Calculated properties

crystal & symmetry & method & undoped conductivity over relaxation time (a, 600 K) [×10¹⁸ per Ω m s] & undoped conductivity over relaxation time (a, 900 K) [×10¹⁸ per Ω m s] & undoped conductivity over relaxation time (c, 600 K) [×10¹⁸ per Ω m s] & undoped conductivity over relaxation time (c, 900 K) [×10¹⁸ per Ω m s] \\
\hline
LaAgZnAs$_{2}$ & P3m1 & HSE06+SOC & 0.0061 & 0.12 & 0.0043 & 0.087 \\